DFT results

compound; symmetry; theory; result
Pt2Si; P-62m, #189; PET-OMAD-S (machine-learned potential); "volume of the conventional unit cell (Z = 3) 128.9 Å³; volume per atom 14.32 Å³"
Ti2VO4; Fdd2, #43; r2SCAN+U; "volume of the conventional unit cell 594.7 Å³; number of formula units Z 8; volume per atom 10.62 Å³"
Sr2HfO4; P42/ncm; r2SCAN; "volume of the conventional unit cell 426.2 Å³; number of formula units Z 4"
ScOsGe; P-62m; r2SCAN; volume of the conventional unit cell (Z = 3) 144.5 Å³
high-pressure UO3; -; MACE-MPA-0 (machine-learned potential); volume of the conventional unit cell (Z = 4) 222.9 Å³
HfGeO4; Pmmn, #59; PET-OMat-S (machine-learned potential); "volume of the conventional unit cell 130.5 Å³; number of atoms in the cell 12; volume per atom 10.88 Å³"
Tl5In3Te4; P3m1, #156; PET-OMAD-S (machine-learned potential); "volume of the conventional unit cell 384.4 Å³; number of atoms in the cell 12; volume per atom 32.03 Å³"
Li2Nb3O3; I4/mmm, #139; r2SCAN; "volume of the conventional unit cell (Z = 2) 184.8 Å³; volume per atom 11.55 Å³"
Mg5Te4Se; P3m1, #156; r2SCAN+rVV10; "volume of the conventional unit cell 637.2 Å³; number of formula units Z 2; volume per atom 31.86 Å³"
Ca4SnSe5; C2/m, #12; r2SCAN+rVV10; "volume of the conventional unit cell 524.0 Å³; number of formula units Z 2"
Ru2PtNi; P4/mmm, #123; PBEsol; volume of the conventional unit cell (Z = 1) 52.42 Å³
Pb6Sn2Se3Te5; Amm2, #38; GFN1-xTB (tight binding); "volume of the conventional unit cell 874.0 Å³; number of formula units Z 2"
V10Mo; C2/m, #12; PET-MAD-S 1.6 (machine-learned potential); "volume of the conventional unit cell 301.2 Å³; number of atoms in the cell 22"
rock-salt CaSe; -; SCAN; "volume of the conventional unit cell (8 atoms) 208.1 Å³; volume per atom 26.01 Å³"
IrNiGe2Si2; R-3m, #166; PBEsol; "volume of the conventional unit cell (hexagonal axes) 274.0 Å³; number of atoms in the cell 18"
ordered Cd0.5Zn0.5S; P-4m2, #115; r2SCAN; "volume of the conventional unit cell 88.84 Å³; number of atoms in the cell 4; volume per atom 22.21 Å³"
MgS2; P63/mmc, #194; r2SCAN; volume of the conventional unit cell (6 atoms) 123.0 Å³
Ba3ReO5Cl2; Cmcm; r2SCAN; "volume of the conventional unit cell 931.5 Å³; number of formula units Z 4"
Zr5Co19P12; P-62m, #189; r2SCAN; "volume of the conventional unit cell 428.4 Å³; number of atoms in the cell 36"
RbLiWO4; P63, #173; PBE; "volume of the conventional unit cell (14 atoms) 270.1 Å³; volume per atom 19.29 Å³"
Li17MnN6; Pmmm, #47; r2SCAN; "volume of the conventional unit cell 263.0 Å³; number of atoms in the cell 24"
InGaSeTe; P-6m2; PBE+D3(BJ); "volume of the conventional unit cell (8 atoms) 236.9 Å³; volume per atom 29.62 Å³"
Pd3Ni5; P4/mmm, #123; PBEsol; volume of the conventional unit cell (8 atoms) 96.52 Å³
YAsS; P4/nmm, #129; r2SCAN; volume of the conventional unit cell (Z = 2) 124.0 Å³
B2 CuZn; -; PW91; volume of the conventional unit cell (2 atoms) 25.21 Å³
CoNiCu6; P3m1; PBEsol; volume of the conventional unit cell (8 atoms) 88.54 Å³
C6I6; P21/c; HSE06+D3; volume of the conventional unit cell (Z = 2) 648.0 Å³
B20 CoSi; P213, #198; MACE-MPA-0 (a learned potential that was trained on PBE), at its own relaxed structure and not DFT's; volume of the conventional unit cell (Z = 4) 85.92 Å³
Ca3InO; Pm-3m; rMS-RPBEl; volume of the conventional unit cell (Z = 1) 121.4 Å³
YNbO4; I-4m2; SevenNet-l3i5 (machine-learned potential); volume of the conventional unit cell (12 atoms) 183.1 Å³
ZnNi4O5; C2/m, #12; r2SCAN+U; "volume of the conventional unit cell 185.2 Å³; number of atoms in the cell 20"
Pd6PTe2; I4mm; HSE12; "volume of the conventional unit cell (18 atoms) 325.4 Å³; volume per atom 18.08 Å³"